monoclinic Cr3Tl2RbO12 [C2/m, No. 12]; r2SCAN+rVV10; total magnetization per formula unit 0.00 Bohr magnetons
monoclinic Cd2Cs2O3 [P2_1/m, No. 11]; r2SCAN+rVV10; total spin moment 0.00 μB/formula unit
orthorhombic RuDyB2 [Pnma, No. 62]; PBEsol (remark: 4f moments left out); magnetic moment 0.00 μB/formula unit
CoPtCu [I4mm]; PBEsol+SOC (remark: another spin order may be lower); total magnetization per formula unit 2.04 Bohr magnetons
tetragonal AlNiCoTi [P4mm, No. 99]; PW91 (remark: another spin order may be lower); total magnetic moment per formula unit 0.74 μB
hexagonal Ta16Ba13O48 [P-6m2, No. 187]; r2SCAN; net magnetic moment 0.00 μB/formula unit
Fe2Ga [P-3m1]; r2SCAN; magnetic moment 5.00 μB per formula unit
hexagonal magnesium boron nitride (Mg3BN3) [P-6m2, No. 187]; r2SCAN; total spin moment per formula unit 0.00 μB
rhombohedral strontium hexafluorotitanate (SrTiF6) [R-3, No. 148]; r2SCAN; magnetic moment 0.00 μB per formula unit
monoclinic CoHf2 [C2/m, No. 12]; r2SCAN; magnetic moment 0.00 μB/formula unit
hexagonal Zn4Hg3Se7 [P6_3, No. 173]; r2SCAN; total magnetic moment 0.00 μB per formula unit
orthorhombic Hf2Se3 [Fddd, No. 70]; r2SCAN; net moment 0.00 μB/formula unit
SnNb2O6 [C2/c]; r2SCAN; net moment 0.00 μB/formula unit
trigonal Zr2Y3N4 [P-3m1, No. 164]; r2SCAN+rVV10; magnetic moment 0.00 μB per formula unit
triclinic Sn3CrP4 [P1, No. 1]; r2SCAN+rVV10; magnetic moment per formula unit 0.23 μB
tetragonal Mo2NbVO10 [P4mm, No. 99]; PBE; total magnetic moment 0.19 μB per formula unit
monoclinic Mn2Ge3O8 [C2/m, No. 12]; r2SCAN+U; net moment 0.00 μB/formula unit
rhombohedral Ni2PdCo [R3m, No. 160]; PBEsol; total magnetic moment 3.45 μB per formula unit
double perovskite TaInCa2O6; r2SCAN+rVV10; magnetic moment 0.00 μB/formula unit
orthorhombic Ag11Ba3 [Immm, No. 71]; r2SCAN; magnetic moment 0.00 μB per formula unit
orthorhombic ZrFr2As2 [Cmc2_1, No. 36]; r2SCAN+rVV10; net magnetic moment 0.00 μB per formula unit
Sr12Ga4Al10O32Te [I-4]; r2SCAN; magnetic moment per formula unit 0.00 μB
rhombohedral Hf3MnSe8 [R-3m, No. 166]; r2SCAN+rVV10; total magnetic moment 3.07 μB/formula unit
hexagonal Sn3Ce5 [P6_3/mcm, No. 193]; r2SCAN; net moment per formula unit 8.0 μB
tetragonal Pd3Ni [I4/mmm, No. 139]; r2SCAN; magnetic moment 1.94 μB per formula unit
hexagonal NiCeP [P6_3/mmc, No. 194]; r2SCAN; total spin moment 1.0 μB/formula unit
tetragonal CaKP [P4/nmm, No. 129]; HSE06; total magnetic moment 0.00 μB per formula unit
trigonal Sc2LaN3 [P-3m1, No. 164]; HSE06; magnetic moment per formula unit 0.00 μB
CsYbGeS3 [Cmcm]; r2SCAN+rVV10; net moment 0.17 μB/formula unit
monoclinic Mo2FeMgO8 [C2/m, No. 12]; r2SCAN+U (remark: the magnetic order is undecided); total magnetic moment 4.00 μB/formula unit
Zn(OH)2 [P212121]; r2SCAN; magnetic moment 0.00 μB/formula unit
tetragonal Nb4KO5F [P4/mmm, No. 123]; r2SCAN; magnetic moment 0.00 μB/formula unit